Simulation summary

[PBEsol] ordered Ga0.2Al0.8N in I4/m, #87, under 8 GPa: lowest optical phonon at the zone centre (negative if imaginary) = 249.6 cm⁻¹, mean lattice thermal conductivity at 300 K = 37.31 W/(m K), lattice thermal conductivity across the c axis at 300 K = 37.43 W/(m K), lattice thermal conductivity along the c axis at 300 K = 37.09 W/(m K), mean lattice thermal conductivity at 300 K with a single isotope of each element = 37.63 W/(m K)
[r2SCAN+U+rVV10 shifted to the HSE06 gap] Na3Li3CoBr8 in R-3m: refractive index at long wavelengths = 1.78, electronic permittivity = 3.16, refractive index at 589 nm = 1.81, birefringence at long wavelengths = 0.004, birefringence at 589 nm = 0.005, Abbe number = 35
[r2SCAN+U] YCrWO6 in Pna21, #33, for T = 600 K: cubic forces at classical thermal displacements percent of harmonic = 19, four phonon percent of heat carrying phonons scattering = 5, tunnelling percent of conductivity = 16
[r2SCAN] NaCu3Ru4O12 in Im-3, #204: formation energy = -1.13 eV per atom